| Formula | Symmetry | Method | Net moment [μB per atom] |
|---|---|---|---|
| Mn$_{2}$RhC | P6$_{3}$/mmc, #194 | r2SCAN | 0.00 |